formula & space group & theory & remark & net magnetic moment [μB/formula unit] \\
\hline
hexagonal Ru5Co & No. 187 & DFT-PBEsol & doubtful; other calculations of this phase find no net moment & 1.03 \\
tetragonal Ba2Mn2NiSb4 & No. 99 & DFT-PBE & - & 0.00 \\
Co3PdPtNi3 & Fmmm & DFT-PBEsol & another spin order may be lower & 8.27 \\
hexagonal Gd2CI & No. 194 & DFT-r2SCAN & - & 14.78 \\
orthorhombic MgRh2P & No. 62 & DFT-r2SCAN & - & 0.00 \\
cubic Cs16Ag8Sc7SbBr48 & No. 225 & HSEsol & - & 0.00 \\
tetragonal Pd9Cu2Zn & No. 123 & DFT-r2SCAN & - & 0.00 \\
tetragonal ThRh2Au & No. 123 & DFT-r2SCAN & - & 0.00 \\
orthorhombic Os2SiB2 & No. 65 & DFT-r2SCAN & - & 0.00 \\
tetragonal CePaO4 & No. 141 & DFT-r2SCAN & - & 1.00 \\
YCo2SiAs & Fmm2 & DFT-HSE06 & another spin order may be lower & 2.6 \\
monoclinic Rb2Ti2O5 & No. 12 & DFT-HSE06 & - & 0.00 \\